Formula & System & Method & Energy in PBEsol above the lower structure in its try's report [meV per atom] \\
\hline
B2 cesium auride & compare: structure & PBEsol against the same structure relaxed again & 52 \\